According to r²SCAN, Sn₂BiBa₃O₉ [P3̄m1] has a Ba 5d contribution to N(EF) in states per eV per Ba atom of 0.001, a Bi 6s contribution to N(EF) in states per eV per Bi atom of 0.32, a Bi 6p contribution to N(EF) in states per eV per Bi atom of 0.007, a Sn 5s contribution to N(EF) in states per eV per Sn atom of 0.027, a Sn 5p contribution to N(EF) in states per eV per Sn atom of 0.027 and an O 2p contribution to N(EF) in states per eV per O atom of 0.080.
According to r²SCAN+rVV10, BiAgBa [P6₃/mmc] has an electronic DOS at the Fermi energy of 0.004 per eV per atom.